Calculated properties

Rb3BiNp2Se6 [C2/m] by r²SCAN+rVV10 => cell volume per atom 32 Å^3/atom
monoclinic Cd2P3Cl [C2/c, No. 15] by DFT (r2SCAN) => Fröhlich coupling constant α for electrons 0.951, electron polaron binding energy 18 meV, polaron mass for electrons 0.43 m_e, Fröhlich coupling constant α for holes 1.13, stabilisation energy of the hole polaron 21 meV, hole polaron effective mass 0.62 m_e
tetragonal NdOBr [P4/nmm, No. 129], holes by r²SCAN + SOC => Seebeck coefficient S at T = 900 K and doping concentration 1e+18 cm⁻³ 763 uV/K, Seebeck coefficient S at T = 900 K and doping concentration 1e+19 cm⁻³ 565 uV/K, Seebeck coefficient S at T = 900 K and doping concentration 1e+20 cm⁻³ 368 uV/K, Seebeck coefficient S at T = 900 K and doping concentration 1e+21 cm⁻³ 180 uV/K
monoclinic RbSr2LaBr8 [P2/m, No. 10] by r²SCAN+rVV10 shifted to the HSE06 gap => long-wavelength refractive index 1.70, electronic part of the relative permittivity (ε_el) 2.88, index of refraction at 589 nm 1.73, long-wavelength birefringence 0.029, double refraction for 589 nm light 0.031, ν_d 37
amorphous Si0.55Al0.45O0.779N0.664 by r²SCAN+rVV10 (remark: a learned potential made the glass) => mass per unit volume 2.863 g/cm3, Young modulus 167.748 GPa, average cation coordination number 4.088, average nearest-neighbor bond length 1.760 angstrom, formation energy per atom -2.121 eV per atom
monoclinic CeMnFeB6 [C2/m, No. 12], (11-1) slab by DFT (r2SCAN) => electron work function 4.1 eV
monoclinic Bi8WMo2TeO24 [P21, No. 4] by r²SCAN, an upper bound => potential well depth ΔE of the polar state 6.7 meV atom⁻¹, polarization switching barrier 19.4 meV atom⁻¹
rhombohedral Sc4NiRu2Sn [R-3m, No. 166] by DFT (r2SCAN) => bulk modulus 122 GPa
trigonal La3Al4Si6 [P-3m1, No. 164] by DFT (r2SCAN) => imaginary part of the interband dielectric function at 3 eV 17, imaginary part of the interband dielectric function at 5 eV 9.5
tetragonal V5SiC2 [I4/mcm, No. 140], (001) slab, terminated by a half layer of Si over 2 V by DFT (r2SCAN) => Si surface-atom displacement along the outward normal, referenced to the slab center 0.00 angstrom
orthorhombic ScVIr2Sb2 [Pmn21, No. 31] by DFT (r2SCAN) => magnitude of C_Q(V) 1.67 MHz, highest nuclear quadrupole resonance frequency of vanadium 0.357 MHz
ferroelectric LiTaO3 [R3c] by DFT (r2SCAN) => computed direct gap E_g^dir 4.39 eV, computed band gap including spin-orbit coupling 4.23 eV; vs measured: smallest direct gap 4.9 eV (298 K), band gap 4.7 eV
triclinic Ag2Cr2O7 [P-1, No. 2] by r²SCAN shifted to the HSE06 gap => computed E_onset − E_g 0.05 eV, direct absorption edge (α = 10 μm⁻¹) 2.62 eV, α at 589 nm (direct transitions only) 0.00 per μm, limiting efficiency of a 0.5-micrometre-thick solar cell based on the direct absorption spectrum 12.3 %
tetragonal BaIn4Bi2 [P42/mnm, No. 136], (001) slab, 8.0 Å film by DFT (r2SCAN) => average nearest-neighbor distance 3.209 angstrom, slab thickness between the outermost nuclei 5.520 angstrom, minimum nearest-neighbour distance 3.032 angstrom
monoclinic Cu2AuZn2 [C2/m, No. 12] by DFT (r2SCAN) => ρλ along the worst axis 11.3 ×10⁻¹⁶ Ω m²
hexagonal NaBeSb [P63/mmc, No. 194] by DFT (r2SCAN) (remark: without LO-TO splitting) => maximum zone-center phonon frequency (no LO-TO splitting) 529 cm-1